Computed values

When trigonal YSbBr6 (P-31m) is calculated with HSE06+D3, the computed Eg^dir is 3.31 eV, the mass density is 4.23 g cm⁻³ and the energy above the convex hull of competing phases is 83 meV per atom.